LaNb₂Ge₂(103) in #139
functional: DFT (PBEsol)
surface formation energy: 1.62 J/m²